Calculated properties

Calculations on CaZnBiSb in I4/mmm with DFT-HSE06 yield a unit-cell volume of 432.2 Å³ and a number of atoms in the cell of 16.

With DFT-r2SCAN, we obtain for kesterite CdAg₂SnS₄ a unit-cell volume of 394.0 Å³, a number of formula units Z of 2 and a volume per atom of 24.62 Å³.

With SevenNet-l3i5 (machine-learned potential), we obtain for tetragonal ZnF₂ a unit-cell volume (Z = 2) of 73.37 Å³.

Calculations on Ba₃MgTe₄ in P2₁/m with r²SCAN+rVV10 yield a unit-cell volume (16 atoms) of 618.2 Å³.

With DFT-PBEsol, we obtain for ScTiCo2 in Cmmm a unit-cell volume of 109.4 Å³ and a number of atoms in the cell of 8.

With MACE-MPA-0 (machine-learned potential), we obtain for TiFe in Pm3̄m a unit-cell volume (Z = 1) of 25.81 Å³ and a volume per atom of 12.91 Å³.

Calculations on K₂GeF₆ in P3̄m1 with DFT-PBEsol yield a unit-cell volume of 127.4 Å³, a number of atoms in the cell of 9 and a volume per atom of 14.16 Å³.

With PET-MAD-S 1.6 (machine-learned potential), we obtain for LaAuAgGe₂ in I4̄m2 a unit-cell volume of 206.6 Å³ and a number of formula units Z of 2.